{"compound": "MgCu2SiTe4", "space_group": "I-42m", "system": "iron-on-magnesium substitution", "method": "hybrid DFT (HSE06)", "ε(0/−) − E_v [eV]": 1.49, "E_c − ε(0/−) [eV]": 0.07}